NaSm3GeS7 (space group P63) by r2SCAN meta-GGA (remark: signs depend on the cell's orientation) → electrons' part of the Pockels coefficient (r13) -0.28 pm/V, electrons' part of the Pockels coefficient (r33) 0.01 pm/V, electrons' part of the Pockels coefficient (r41) 0.00 pm/V, electrons' part of the Pockels coefficient (r51) -0.27 pm/V